{"formula": "RuK₂F₆", "sg": "P3̄m1", "xc": "r2SCAN meta-GGA", "formation enthalpy [eV atom⁻¹]": -2.6}
{"formula": "Ir₂RuLa₄", "sg": "C2/m", "xc": "r2SCAN meta-GGA", "elastic tensor component C46 [GPa]": -3.5}
{"formula": "Pt₃Mn₂Sc", "sg": "C2/m", "xc": "r2SCAN meta-GGA", "formation enthalpy [eV atom⁻¹]": -0.9}
{"formula": "InMg₂AgS₄", "sg": "I4̄2m", "case": "holes", "xc": "r²SCAN + SOC", "thermoelectric power (TEP) at 600 K with doping of 1e+18 per cubic centimetre [uV/K]": 792, "thermoelectric power (TEP) at 600 K with doping of 1e+19 per cubic centimetre [uV/K]": 594, "thermoelectric power (TEP) at 600 K with doping of 1e+20 per cubic centimetre [uV/K]": 397, "thermoelectric power (TEP) at 600 K with doping of 1e+21 per cubic centimetre [uV/K]": 207}
{"formula": "CuBaSeF", "sg": "P4/nmm", "case": "Se vacancy defect (VSe)", "xc": "r²SCAN with HSE06 band edges", "zero-phonon line energy E_ZPL for capture of an electron by the defect with charge +2 [eV]": 1.51, "d_FC (electron capture, initial charge state +2) [eV]": 0.51, "avg. phonon energy (e⁻ capture at q = +2) [meV]": 15, "lower limit on the Huang–Rhys factor for electron capture by a center of charge +2": 33.1, "classical ΔE_b for nonradiative electron capture at charge +2 [eV]": 0.50, "emission maximum assuming radiative electron capture by a center of charge +2 [eV]": 1.00}
{"formula": "Ge₂MoO₇", "sg": "P2₁/m", "xc": "r²SCAN+rVV10", "total magnetic moment per atom [μB per atom]": 0.0}
{"formula": "Sc₂SeO₆", "sg": "P321", "case": "at a temperature of 300 K", "xc": "r2SCAN meta-GGA", "κ_lat (a axis) [W/m·K]": 4.9, "b-axis lattice thermal conductivity [W/m·K]": 4.9, "c-axis lattice thermal conductivity [W/m·K]": 6.8}
{"formula": "CdAcSbO", "sg": "P4/nmm", "xc": "r2SCAN meta-GGA", "formation enthalpy [eV atom⁻¹]": -1.9}
{"formula": "ScSe₅", "sg": "Cmcm", "xc": "HSE06+D3(BJ)", "remark": "doubtful", "density of states N(E) averaged over approximately E_F ± 0.4 eV [states/eV per atom]": 0.211}
{"formula": "Ru₄Am₃BiO₁₄", "sg": "R3̄m", "xc": "r2SCAN meta-GGA", "PDOS(E_F) of bismuth 6s orbitals per eV per atom of Bi": 0.039, "PDOS(E_F) of bismuth 6p orbitals per eV per atom of Bi": 0.025, "PDOS(E_F) of americium 6d orbitals per eV per atom of Am": 0.018, "PDOS(E_F) of americium 5f orbitals per eV per atom of Am": 0.44, "PDOS(E_F) of ruthenium 4d orbitals per eV per atom of Ru": 0.82, "PDOS(E_F) of oxygen 2p orbitals per eV per atom of O": 0.11}
{"formula": "Re₄PbO₁₂", "sg": "Im3̄m", "xc": "phonons alone in r²SCAN, at 300 K", "electron λ_mfp (300 K, r2SCAN) [nm]": 17.4}
{"formula": "Al₂HgTe₄", "sg": "P4̄2m", "xc": "mBEEF", "volume per atom [Å³ per atom]": 33}
{"formula": "Li2Mo3S4", "sg": "P1", "xc": "r²SCANh", "calculated energy gap [eV]": 2.2}
{"formula": "Ga₆Co₇Zr₄", "sg": "Im3̄m", "xc": "r2SCAN meta-GGA", "elastic tensor component C11 [GPa]": 211, "elastic tensor component C12 [GPa]": 102, "elastic tensor component C44 [GPa]": 93.1}
{"formula": "ZrAl₂BaO₆", "sg": "P2₁/c", "case": "biaxially strained by +2.4% in the (001) plane, cell otherwise fixed", "xc": "DFT (PBEsol)", "calculated smallest direct gap [eV]": 3.897}
{"formula": "Pmmn TaNi3(001) on I-42d ZnSiAs2(110)", "xc": "r²SCAN+rVV10 with HSE06 band edges", "remark": "this method failed a lab check: a barrier's change between two metals on one substrate", "n-type barrier height [eV]": 1.03, "p-type barrier height [eV]": 0.659}
{"formula": "Li3CaCrN3", "sg": "R-3", "xc": "r2SCAN meta-GGA", "volume per atom [Å³ per atom]": 11}
{"formula": "AlAuLi₂As₂", "sg": "Pna2₁", "case": "(100) slab", "xc": "r2SCAN meta-GGA", "surface energy [J m-2]": 0.6}
{"formula": "IrCoZnO₆", "sg": "P3̄1c", "xc": "r²SCAN+U", "largest sphere-integrated spin magnetic moment [μB]": 0.62}
{"formula": "Hf₃Lu₄O₁₂", "sg": "P1̄", "case": "holes", "xc": "r²SCAN + SOC", "remark": "The holes are so heavy that they may hop rather than move in bands, which the calculation assumes", "thermoelectric power (TEP) at 900 K with doping of 1e+18 per cubic centimetre [uV/K]": 886, "thermoelectric power (TEP) at 900 K with doping of 1e+19 per cubic centimetre [uV/K]": 687, "thermoelectric power (TEP) at 900 K with doping of 1e+20 per cubic centimetre [uV/K]": 489, "thermoelectric power (TEP) at 900 K with doping of 1e+21 per cubic centimetre [uV/K]": 292}
{"formula": "Pm-3m YZn(100) on Pnma PtSi(100)", "xc": "r²SCAN+rVV10", "interfacial work of separation [J m-2]": 3.63, "minimum atom–atom distance between film and substrate [angstrom]": 2.73, "V_CPD [eV]": -2.03}
{"formula": "Mo₂WSe₂S₄", "sg": "P3m1", "case": "Se vacancy defect (VSe), at (0, 0, 0.59) on Wyckoff site 1a, growth optimized to form this defect", "xc": "r²SCAN+rVV10 with HSE06 band edges", "formation energy with the Fermi level at midgap [eV]": 1.55}
{"formula": "CaMnTi2O6", "sg": "P42mc", "xc": "r²SCAN+U", "Ca-projected mean phonon frequency [cm^-1]": 207, "Mn-projected mean phonon frequency [cm^-1]": 177, "Ti-projected mean phonon frequency [cm^-1]": 309, "O-projected mean phonon frequency [cm^-1]": 417}
{"formula": "MnCaCs₂F₆", "sg": "Fm3̄m", "xc": "r²SCAN+U", "electron effective mass m* [m₀]": 0.47}
{"formula": "NbPdPt", "sg": "Imm2", "xc": "r2SCAN meta-GGA", "wavelength of the dip in reflectivity [nm]": 480, "dip reflectivity R_dip [%]": 52}
{"formula": "AgLaSrGe", "sg": "F4̄3m", "xc": "MACE-MPA-0 (machine-learned potential)", "lowest ω_opt(Γ) (< 0 if imaginary) [cm^-1]": 67.90}
{"formula": "Zn₂AgSc", "sg": "F4̄3m", "case": "(110) slab, 11.3 Å thin film", "xc": "r²SCAN+SOC", "remark": "doubtful: it includes the strain energy of another functional's geometry", "surface energy [J m-2]": 1.3}
{"formula": "AcNa₅Br₈", "sg": "I4̄", "xc": "r²SCAN+rVV10", "electric field gradient V_zz at Ac [×10²¹ V/m²]": 10.7, "quadrupole asymmetry parameter for actinium": 0.00}
{"formula": "ZnLaPO", "sg": "R3̄m", "case": "substitutional Mg on the Zn site (MgZn), sublattice concentration 1/8", "xc": "HSE06 hybrid DFT", "calculated largest gap near E_F [eV]": 2.135, "calculated HOMO-LUMO gap [eV]": 2.135, "observed": "undoped ZnLaPO (P4/nmm): band gap 1.5 eV (approximate)"}
{"formula": "ordered Sc₀.₇₅Ga₀.₂₅N", "sg": "Pmmm", "case": "+1.6% equibiaxial strain in (010)", "xc": "PET-OMat-S (machine-learned potential)", "E_strained − E_unstrained [meV/atom]": 6.489, "average in-plane stress (tensile positive) [GPa]": 5.629}
{"formula": "GaTlCs₂O₄", "sg": "I4̄", "xc": "HSE06 hybrid DFT", "calculated lowest direct bandgap [eV]": 2.94, "calculated band gap including spin-orbit coupling [eV]": 2.93}
{"formula": "AuRbCsSb", "sg": "P2₁/m", "xc": "r²SCAN+rVV10", "energy above the hull (EAH) [meV/atom]": 0.0, "cohesion energy [eV atom⁻¹]": 2.66, "mass per unit volume [g/cm³]": 5.76, "DFT+SOC formation energy [eV atom⁻¹]": -0.597}